First-principles data

compound, symmetry, theory, result
CdCl₂, P3̄m1, rev-vdW-DF2, unit-cell volume (3 atoms) 75.31 Å³
SnMgSr, Pnma, N12, unit-cell volume 342.1 Å³; number of atoms in the cell 12
Ta₃VN₄, P6̄m2, r2SCAN, unit-cell volume 82.12 Å³; number of formula units Z 1; volume per atom 10.27 Å³
Mn2AuS4, Fd-3m, r2SCAN, unit-cell volume (Z = 8) 1051 Å³